Q: What does r²SCAN+rVV10 give for KTaI3Cl3 [R3m]?
A: The magnetic moment per formula unit is 0.00 μB.

Q: What does r2SCAN meta-GGA give for tetragonal Cu4SiAsSe4 [I-4, No. 82]?
A: The total spin moment is 0.00 μB per formula unit.

Q: What does DFT (PBE) give for V6GaSn [Pm-3]?
A: The total magnetic moment per formula unit is 1.94 μB.

Task: estimate the r²SCAN+U result for hematophanite (Pb4Fe3O8Cl).
Answer: magnetic moment 0.00 μB/formula unit

Task: estimate the DFT-LDA result for tetragonal Ca2MnZnO6 [P4/mmm, No. 123] (remark: another spin order may be lower).
Answer: net moment per formula unit 1.70 μB

Q: What does r2SCAN meta-GGA give for hexagonal YSc3V2B12 [P6/mmm, No. 191]?
A: The magnetic moment is 0.00 μB per formula unit.

Task: estimate the DFT (PBEsol) result for triclinic PtCoGa [P-1, No. 2] (remark: another spin order may be lower).
Answer: total spin moment 1.07 μB/formula unit

Q: What does r2SCAN meta-GGA give for rhombohedral InV4Se8 [R-3m, No. 166]?
A: The net magnetisation per formula unit is 0.00 μ_B.

Task: estimate the r2SCAN meta-GGA result for tetragonal CaSiP2 [I-42d, No. 122].
Answer: magnetic moment 0.00 μB/formula unit

Q: What does r2SCAN meta-GGA give for tetragonal CaCoSn [P4/nmm, No. 129] (remark: other calculations of this phase find no net moment)?
A: The net magnetisation per formula unit is 1.30 μ_B.

Task: estimate the r2SCAN meta-GGA result for orthorhombic Y3RuO7 [C2221, No. 20].
Answer: magnetic moment 0.00 μB/formula unit

Task: estimate the r2SCAN meta-GGA result for tetragonal chromium nitride [I41md, No. 109].
Answer: total spin moment 0.00 μB per formula unit

Q: What does r²SCAN+rVV10 give for Tl2SiF6 [P-3m1]?
A: The magnetic moment per formula unit is 0.00 μB.

Q: What does r2SCAN meta-GGA give for cubic thallium metavanadate [Pm-3m, No. 221]?
A: The net moment per formula unit is 0.43 μB.

Task: estimate the r2SCAN meta-GGA result for double perovskite tricalcium tungstate.
Answer: total magnetic moment 0.00 μB/formula unit

Q: What does r2SCAN meta-GGA give for RhBe2 [Fddd]?
A: The net magnetic moment is 0.00 μB per formula unit.